According to DFT (r2SCAN), ThPt3 (P63/mmc) has a cell volume V of 150.7 Å³, a number of formula units Z of 2 and a volume per atom of 18.84 Å³.
At the MACE-MPA-0 (machine-learned potential) level, monoclinic Sn₂Ge₄Te₅S (Pm, no. 6) shows a conventional cell volume of 367.7 Å³, a number of atoms in the cell of 12 and a volume per atom of 30.64 Å³.
According to DFT-PBEsol, trigonal CaAg₂S₂ (P-3m1, no. 164) has a cell volume of 99.16 Å³, a number of formula units Z of 1 and a volume per atom of 19.83 Å³.
At the DFT (r2SCAN) level, tetragonal TiNi₆Al (P4/mmm, no. 123) shows a volume of the conventional unit cell of 89.15 Å³ and a number of atoms in the cell of 8.